First-principles data

compound & space group & system & method & result & experiment \\
\hline
Ba2EuPtO6 & Fm-3m & - & r2SCAN & theoretical band gap with spin-orbit coupling 0.00 eV & - \\
Bi7 Ni1 S48 Sb24 & Cm & - & r2SCAN+rVV10 & volume 24.7 Å³/atom & - \\
Cs1 F6 Fr1 Pb2 & Fm$\bar{3}$m & -2.4% equibiaxial strain in (111) & B3LYP & lowest optical phonon at the zone centre (negative if imaginary) -61.47 cm⁻¹ & - \\
K4 La3 Np1 Te8 & R$\bar{3}$m & - & r2SCAN+rVV10 & other spins edge below the valence band top 0.63 eV; other spins edge above the conduction band bottom 0.13 eV & - \\
Au1 Ga1 Te1 & P2$_1$/c & - & r2SCAN + spin-orbit coupling & r2SCAN gap with the coupling 0.39 eV & - \\
Al1 Co1 Mn1 Si1 & Pmmm & - & r2SCAN & reflectance (450 nm) 42 %; reflectance (550 nm) 44 %; reflectance (633 nm) 45 %; reflectance (650 nm) 45 % & - \\
Cu2 S3 Si1 & Cmc2$_1$ & - & r2SCAN+rVV10 & density 4.03 g/cm³; energy above competing phases 6 meV/atom; cohesive energy 4.27 eV/atom & density = 3.81 g/cm³ (high-temperature form) \\
AgCuCoSn & Pmmm & +3% shear strain between [010] and [100] & HSE06 & theoretical band gap 0.00 eV & - \\
O4 Sr1 V2 & Pmmn & - & r2SCAN & Neel temperature 151 K; mean field temperature 309 K; magnon bandwidth 142 meV; slowest magnon speed 4.8 km/s & - \\
Na1 Sc1 Te2 & R$\bar{3}$m & - & r2SCAN+rVV10 & electron mass (in the ab plane) 0.55 m_e; electron mass (along c) 1.1 m_e & - \\
Cs2 In2 O16 Te6 & P$\bar{1}$ & - & r2SCAN & mean electron mass 3.70 m_e & - \\
Cu4 Sc1 Y3 & P4/mmm & - & r2SCAN & energy of formation -0.23 eV/atom & - \\